First-principles data

When the (112) facet of F4GaTb (space group Cm) is calculated with r²SCAN (remark: perhaps lowered by a distortion), the E_surf is 0.25 J/m².